{"compound": "Sc2C", "space_group": "R-3m, no. 166", "method": "r²SCAN", "shear modulus [GPa]": 48.5, "Young's modulus [GPa]": 122, "Poisson ratio": 0.26, "density [g/cm³]": 3.18, "hydrostatic bulk modulus [GPa]": 82.2, "universal anisotropy index": 1.7}
{"compound": "Li2Pd13", "space_group": "P-1, no. 2", "method": "r²SCAN", "shear modulus [GPa]": 53, "Young's modulus [GPa]": 144}
{"compound": "IrBiAs", "space_group": "P21/c, no. 14", "method": "r²SCAN", "shear modulus [GPa]": 80.2, "Young's modulus [GPa]": 200, "Poisson ratio": 0.25, "density [g/cm³]": 12.4, "hydrostatic bulk modulus [GPa]": 130, "universal anisotropy index": 0.42}
{"compound": "Li8Ti12B32F", "space_group": "R-3m, no. 166", "method": "r²SCAN", "shear modulus [GPa]": 82, "Young's modulus [GPa]": 201}
{"compound": "Sc5HfPd6", "space_group": "Immm, no. 71", "method": "r²SCAN", "shear modulus [GPa]": 37.7, "Young's modulus [GPa]": 103, "Poisson ratio": 0.36, "density [g/cm³]": 8.01, "hydrostatic bulk modulus [GPa]": 124, "universal anisotropy index": 0.12}
{"compound": "Mo3Mn3B8", "space_group": "Pmm2, no. 25", "method": "r²SCAN", "shear modulus [GPa]": 197, "Young's modulus [GPa]": 475}
{"compound": "Li2ZnSiO4", "space_group": "Pmn21", "method": "r²SCAN", "shear modulus [GPa]": 53, "Young's modulus [GPa]": 135}
{"compound": "FeSnRuO6", "space_group": "P42nm, no. 102", "method": "r2SCAN+U", "shear modulus [GPa]": 92.9, "Young's modulus [GPa]": 243, "Poisson ratio": 0.31, "density [g/cm³]": 6.18, "hydrostatic bulk modulus [GPa]": 207, "universal anisotropy index": 2.1}
{"compound": "scheelite-type SrCrO4", "method": "r²SCAN", "shear modulus [GPa]": 32, "Young's modulus [GPa]": 85}
{"compound": "NaCu3S2", "space_group": "R-3m, no. 166", "method": "r2SCAN+rVV10", "shear modulus [GPa]": 15, "Young's modulus [GPa]": 37}
{"compound": "Fe3GaAl2", "space_group": "Pmmm", "method": "r²SCAN", "shear modulus [GPa]": 83.0, "Young's modulus [GPa]": 207, "Poisson ratio": 0.25, "density [g/cm³]": 6.38, "hydrostatic bulk modulus [GPa]": 136, "universal anisotropy index": 0.32}
{"compound": "La2MgNiO6", "space_group": "R-3, no. 148", "method": "r2SCAN+U", "shear modulus [GPa]": 76.4, "Young's modulus [GPa]": 199, "Poisson ratio": 0.30, "density [g/cm³]": 6.65, "hydrostatic bulk modulus [GPa]": 168, "universal anisotropy index": 0.56}
{"compound": "Mg2Ti3VS8", "space_group": "Cm", "method": "r²SCAN", "shear modulus [GPa]": 29.2, "Young's modulus [GPa]": 78.3, "Poisson ratio": 0.34, "density [g/cm³]": 3.02, "hydrostatic bulk modulus [GPa]": 81.5, "universal anisotropy index": 0.75}
{"compound": "Ta8Au", "space_group": "I4/mmm, no. 139", "method": "r²SCAN", "shear modulus [GPa]": 76.7, "Young's modulus [GPa]": 205, "Poisson ratio": 0.34, "density [g/cm³]": 17, "hydrostatic bulk modulus [GPa]": 208, "universal anisotropy index": 0.16}
{"compound": "HfFeRhAl", "space_group": "F-43m, no. 216", "method": "r²SCAN", "shear modulus [GPa]": 116, "Young's modulus [GPa]": 285, "Poisson ratio": 0.23, "density [g/cm³]": 10.5, "hydrostatic bulk modulus [GPa]": 176, "universal anisotropy index": 0.00}
{"compound": "LiPrTe", "space_group": "I4/mmm, no. 139", "method": "r2SCAN+rVV10", "shear modulus [GPa]": 34, "Young's modulus [GPa]": 84}
{"compound": "Ca2CuAu2", "space_group": "Immm, no. 71", "method": "r²SCAN", "shear modulus [GPa]": 19.8, "Young's modulus [GPa]": 54.0, "Poisson ratio": 0.36, "density [g/cm³]": 8.05, "hydrostatic bulk modulus [GPa]": 65.5, "universal anisotropy index": 3.2}
{"compound": "Ti5O2", "space_group": "C2/m, no. 12", "method": "r²SCAN", "shear modulus [GPa]": 100, "Young's modulus [GPa]": 254}
{"compound": "MnNiCuAl", "space_group": "F-43m, no. 216", "method": "r²SCAN", "shear modulus [GPa]": 61.2, "Young's modulus [GPa]": 161, "Poisson ratio": 0.32, "density [g/cm³]": 6.84, "hydrostatic bulk modulus [GPa]": 148, "universal anisotropy index": 4.3}
{"compound": "TaNbNi4Zn2", "space_group": "P4/mmm, no. 123", "method": "r²SCAN", "shear modulus [GPa]": 52, "Young's modulus [GPa]": 145}
{"compound": "Ca8NiN2", "space_group": "C2/m", "method": "r²SCAN", "shear modulus [GPa]": 15.8, "Young's modulus [GPa]": 41.0, "Poisson ratio": 0.30, "density [g/cm³]": 2.26, "hydrostatic bulk modulus [GPa]": 33.5, "universal anisotropy index": 1.3}
{"compound": "RbLiNb2Se4", "space_group": "P-3m1, no. 164", "method": "r2SCAN+rVV10", "shear modulus [GPa]": 47, "Young's modulus [GPa]": 114}
{"compound": "ScPd2In7", "space_group": "I4/mmm, no. 139", "method": "r²SCAN", "shear modulus [GPa]": 33.1, "Young's modulus [GPa]": 87.1, "Poisson ratio": 0.31, "density [g/cm³]": 7.98, "hydrostatic bulk modulus [GPa]": 78.1, "universal anisotropy index": 0.10}
{"compound": "Hf3FeRu4", "space_group": "P4/mmm, no. 123", "method": "r²SCAN", "shear modulus [GPa]": 105, "Young's modulus [GPa]": 271, "Poisson ratio": 0.29, "density [g/cm³]": 12.9, "hydrostatic bulk modulus [GPa]": 211, "universal anisotropy index": 0.18}